formula & symmetry & theory & result \\
\hline
GaInN$_2$ & P3m1 & PBEsol+D3(BJ) & conventional cell volume 53.35 Å³; number of atoms in the cell 4; volume per atom 13.34 Å³ \\
Mo$_3$Ti & Fm-3m & DFT-HSE06 & volume of the unit cell 244.8 Å³; number of formula units Z 4; volume per atom 15.30 Å³ \\
MgO & P3m1 & DFT-r2SCAN & unit cell volume (Z = 6) 142.2 Å³; volume per atom 11.85 Å³ \\
YAgSe2 & C2/m & PET-OMAD-S (machine-learned potential) & unit cell volume 399.4 Å³; number of atoms in the cell 16 \\